tungsten carbide (101̄0) (P6̄m2)/nickel monoaluminide (111) (Pm3̄m) interface, coincidence cell 3 | r²SCAN+rVV10 | ideal work of separation: 4.16 J/m^2 | minimum interfacial distance: 1.90 Å | contact potential difference: 1.01 eV
Li₂Tl₂STe₂Se (C2, monoclinic) | DFT-r2SCAN | effective mass of electrons: 0.20 m_e
Ba₂NbO₄ (I4/mmm, tetragonal) | DFT-r2SCAN | magnetic moment per atom: 0.00 μ_B/atom
AsAlNSb (P3m1, trigonal) | DFT-r2SCAN | theoretical density: 4.740 g/cc | mean nearest-neighbor separation: 2.175 Å | a: 4.034 Å | c-axis lattice parameter: 5.908 Å | average distance from the As site to its 3 nearest neighbors: 2.342 Å